First-principles data

1. monoclinic Ti2O4·3H2O (C2, #5): r²SCAN+rVV10 total spin moment 0.00 μB/formula unit
2. rhombohedral Al3FeSc2 (R-3m, #166): optB88-vdW magnetic moment 1.42 μB per formula unit
3. tetragonal AlNiAc2O6 (I4/mmm, #139): r²SCAN+U magnetic moment 1.0 μB per formula unit
4. tetragonal Al2Ti6N (I4/mmm, #139): r2SCAN net magnetic moment 0.75 μB/formula unit
5. cubic CuCsTe4 (P2_13, #198): r²SCAN+rVV10 magnetic moment per formula unit 0.00 μB
6. La2AlN3 (C2/c): r2SCAN net magnetic moment 0.00 μB/formula unit
7. monoclinic Cu3O4 (P2_1, #4): r²SCAN+U net magnetic moment 0.00 μB per formula unit
8. pyroxene MnSrGe2O6: r²SCAN+U total magnetic moment 0.00 μB per formula unit
9. orthorhombic Ga2CuNi5 (Pbam, #55): r2SCAN magnetic moment 0.83 μB/formula unit
10. orthorhombic InLa3S6 (Pnn2, #34): r2SCAN total magnetization 0.00 μB per formula unit
11. orthorhombic FeAgS2 (Pmc2_1, #26): r²SCAN+rVV10 magnetic moment 0.00 μB/formula unit
12. Y5Ru2Sb (I4/mcm): r2SCAN total spin moment 0.00 μB/formula unit
13. Zn8TeSe7 (F-43m): HSE06 net magnetic moment 0.00 μB per formula unit
14. Rb2SnNb4B8O24 (P1): r2SCAN total spin moment 0.00 μB/formula unit
15. monoclinic CoFeZr4P2 (Pm, #6): r2SCAN total magnetic moment per formula unit 0.00 μB
16. Rb2MnCl5Br (I4mm): HSE06 (remark: other calculations of this phase find no net moment) net moment 3.00 μB/formula unit
17. trigonal V4IBr7 (P3m1, #156): r²SCAN+D3(BJ) (remark: not the ground state) net moment per formula unit 12.0 μB
18. monoclinic PuIn2YSe4 (P2/m, #10): r²SCAN+rVV10 magnetic moment per formula unit 0.00 μB
19. K2CuInP2 (Ibam): r2SCAN total magnetic moment per formula unit 0.00 μB
20. Tl2AuSbSe4 (I-42m): r²SCAN+rVV10 net moment per formula unit 0.00 μB
21. B2 CoTi: r2SCAN net moment per formula unit 0.85 μB
22. tetragonal Al4Ti3Li (P4/mmm, #123): PBEsol magnetic moment 0.00 μB/formula unit
23. cubic HoB12 (Fm-3m, #225): r2SCAN (remark: other calculations of this phase find no net moment) total magnetic moment 3.86 μB/formula unit
24. cubic TlTh3N (Pm-3m, #221): r2SCAN total magnetic moment per formula unit 0.00 μB
25. monoclinic Ta2Hf4O13 (C2, #5): HSE06 total spin moment 0.00 μB/formula unit
26. hexagonal Sn2InFe3 (P6/mmm, #191): LDA (VWN) (remark: not the ground state) magnetic moment per formula unit 4.89 μB
27. tetragonal Ag4Mg2EuSr5 (I4/mmm, #139): LDA+U (remark: another spin order may be lower) magnetic moment per formula unit 7.30 μB
28. InSbO4 (I41md): r²SCAN+rVV10 net moment 0.00 μB/formula unit
29. tetragonal Sc2Sr3O5Br2 (I4/mmm, #139): r2SCAN magnetic moment 0.00 μB per formula unit
30. trigonal AgNa2Cl3 (P-3m1, #164): r²SCAN+rVV10 magnetic moment 0.00 μB/formula unit
31. full-Heusler Co2VSi: WC net magnetic moment 2.71 μB/formula unit
32. rhombohedral CdMgTe2 (R3m, #160): r2SCAN magnetic moment 0.00 μB/formula unit